First-principles data

Formula; Space group; System; Theory; Result
monoclinic AuAgSe; C2/m, #12; -; DFT-r2SCAN; density of states at the Fermi level 0.064 per eV per atom
triclinic C12H12N6O4; P-1, #2; -; r²SCAN+rVV10; "mean Bader effective charge Q_B of C 0.39 e; mean Bader effective charge Q_B of H 0.09 e; mean Bader effective charge Q_B of O -1.19 e; mean Bader effective charge Q_B of N -0.16 e"
tetragonal Ga2NiMn; P4/mmm, #123; -; DFT-r2SCAN; density of states at the Fermi level 0.44 per eV per atom
GaInO3 II; -; antisite In on the Ga sublattice, optimal growth conditions for forming the defect; r²SCAN with HSE06 band edges; formation energy at the VBM for charge state 0 0.52 eV
rhombohedral NiCo3Sc2; R-3m, #166; -; DFT-r2SCAN; "logarithmic volume derivative of the magnetic moment 1.14; bulk modulus under hydrostatic loading 139 GPa"
rhombohedral ScAg2NaBr6; R3, #146; -; DFT-r2SCAN; E_g (r2SCAN, no SOC) 2.48 eV
Ga4AlBN6; R3; at 2 GPa; DFT-HSE06; wavenumber of the lowest-lying optical phonon at the Brillouin zone centre (negative if imaginary) 167.1 cm^-1
tetragonal IrMgBa; P4/nmm, #129; -; DFT-r2SCAN; "average Bader volume of Ba 28.8 Å^3; average Bader volume of Mg 6.5 Å^3; average Bader volume of Ir 40.7 Å^3"